Calculated properties

We ran DFT (r2SCAN) on intermetallic ErNiIn (P-62m) and found that its E above hull is 6 meV/atom, its total density of states (TDOS) at E_F is 0.83 per eV per atom, its unrenormalized Sommerfeld coefficient γ_0 is 5.88 mJ/(mol K²) and its crystallographic density D_x is 9.72 g/cm^3. We ran DFT (r2SCAN) on intermetallic LiBaTl4 (Cmcm) and found that its E above hull is 20 meV/atom, its energy of cohesion is 2.32 eV/atom, its total density of states (TDOS) at E_F is 0.45 per eV per atom, its unrenormalized Sommerfeld coefficient γ_0 is 6.30 mJ/(mol K²), its crystallographic density D_x is 9.22 g/cm^3 and its heat of formation with spin-orbit effects included is -0.370 eV/atom. When the scandium zirconium boride ScZr2B6 (P6/mmm) is calculated with DFT (r2SCAN), the E above hull is 0.0 meV/atom, the energy of cohesion is 6.86 eV/atom, the total density of states (TDOS) at E_F is 0.17 per eV per atom, the unrenormalized Sommerfeld coefficient γ_0 is 3.51 mJ/(mol K²) and the crystallographic density D_x is 5.29 g/cm^3. We ran DFT (r2SCAN) on intermetallic Ta2MoRh (Fm-3m) and found that its E above hull is 57 meV/atom, its energy of cohesion is 7.08 eV/atom, its total density of states (TDOS) at E_F is 0.81 per eV per atom, its unrenormalized Sommerfeld coefficient γ_0 is 7.64 mJ/(mol K²), its crystallographic density D_x is 14.37 g/cm^3 and its heat of formation with spin-orbit effects included is -0.343 eV/atom. We ran DFT (r2SCAN) on Ti2MnCoIr2Al2 (P-4m2) and found that its E above hull is 0.0 meV/atom, its energy of cohesion is 5.68 eV/atom, its total density of states (TDOS) at E_F is 0.36 per eV per atom, its unrenormalized Sommerfeld coefficient γ_0 is 6.80 mJ/(mol K²), its crystallographic density D_x is 9.67 g/cm^3 and its heat of formation with spin-orbit effects included is -0.826 eV/atom. When Y2InC (R-3m) is calculated with DFT (r2SCAN), the E above hull is 85 meV/atom, the energy of cohesion is 5.10 eV/atom, the total density of states (TDOS) at E_F is 0.56 per eV per atom, the unrenormalized Sommerfeld coefficient γ_0 is 5.32 mJ/(mol K²) and the crystallographic density D_x is 5.53 g/cm^3. We ran DFT (r2SCAN) on ordered Hf0.5Zr2.5N2 (C2/m) and found that its E above hull is 52 meV/atom, its energy of cohesion is 6.96 eV/atom, its total density of states (TDOS) at E_F is 0.48 per eV per atom, its unrenormalized Sommerfeld coefficient γ_0 is 5.70 mJ/(mol K²), its crystallographic density D_x is 7.93 g/cm^3 and its heat of formation with spin-orbit effects included is -1.563 eV/atom. When intermetallic YbMgTl2 (Fm-3m) is calculated with DFT (r2SCAN), the E above hull is 0.0 meV/atom, the energy of cohesion is 2.33 eV/atom, the total density of states (TDOS) at E_F is 0.29 per eV per atom, the unrenormalized Sommerfeld coefficient γ_0 is 2.72 mJ/(mol K²), the crystallographic density D_x is 10 g/cm^3 and the heat of formation with spin-orbit effects included is -0.391 eV/atom. We ran DFT (r2SCAN) on ordered Fe5Ga0.5Al2.5 (I422) and found that its E above hull is 133 meV/atom, its energy of cohesion is 4.30 eV/atom, its total density of states (TDOS) at E_F is 0.45 per eV per atom, its unrenormalized Sommerfeld coefficient γ_0 is 8.40 mJ/(mol K²) and its crystallographic density D_x is 6.27 g/cm^3. We ran DFT (r2SCAN) on intermetallic FeRh2Pt8 (C2/m) and found that its E above hull is 15 meV/atom, its energy of cohesion is 5.67 eV/atom, its total density of states (TDOS) at E_F is 1.02 per eV per atom, its unrenormalized Sommerfeld coefficient γ_0 is 26.4 mJ/(mol K²), its crystallographic density D_x is 18.55 g/cm^3 and its heat of formation with spin-orbit effects included is -0.117 eV/atom. When MnPd15Sn4 (P4/mmm) is calculated with DFT (r2SCAN), the E above hull is 9 meV/atom, the energy of cohesion is 4.35 eV/atom, the total density of states (TDOS) at E_F is 0.43 per eV per atom, the unrenormalized Sommerfeld coefficient γ_0 is 20.2 mJ/(mol K²), the crystallographic density D_x is 11.17 g/cm^3 and the heat of formation with spin-orbit effects included is -0.459 eV/atom. We ran DFT (r2SCAN) on Ag3F2 (I4/mmm) and found that its E above hull is 34 meV/atom, its energy of cohesion is 3.02 eV/atom, its total density of states (TDOS) at E_F is 0.09 per eV per atom, its unrenormalized Sommerfeld coefficient γ_0 is 1.05 mJ/(mol K²) and its crystallographic density D_x is 8.59 g/cm^3. We ran DFT (r2SCAN) on the terbium cobalt silicide TbCoSi2 (Cmcm) and found that its E above hull is 0.0 meV/atom, its total density of states (TDOS) at E_F is 0.44 per eV per atom, its unrenormalized Sommerfeld coefficient γ_0 is 4.16 mJ/(mol K²) and its crystallographic density D_x is 7.05 g/cm^3. When intermetallic MgTaSn (P4/nmm) is calculated with DFT (r2SCAN), the E above hull is 49 meV/atom, the energy of cohesion is 4.43 eV/atom, the total density of states (TDOS) at E_F is 0.36 per eV per atom, the unrenormalized Sommerfeld coefficient γ_0 is 2.58 mJ/(mol K²), the crystallographic density D_x is 8.54 g/cm^3 and the heat of formation with spin-orbit effects included is -0.120 eV/atom. When intermetallic Sc2Mg3Hf2 (Cmmm) is calculated with DFT (r2SCAN), the E above hull is 62 meV/atom, the energy of cohesion is 3.67 eV/atom, the total density of states (TDOS) at E_F is 0.84 per eV per atom, the unrenormalized Sommerfeld coefficient γ_0 is 13.86 mJ/(mol K²), the crystallographic density D_x is 5.27 g/cm^3 and the heat of formation with spin-orbit effects included is 0.037 eV/atom. When intermetallic SrZn3Al2 (Cmcm) is calculated with DFT (r2SCAN), the E above hull is 60 meV/atom, the energy of cohesion is 2.47 eV/atom, the total density of states (TDOS) at E_F is 0.23 per eV per atom, the unrenormalized Sommerfeld coefficient γ_0 is 3.24 mJ/(mol K²) and the crystallographic density D_x is 4.79 g/cm^3.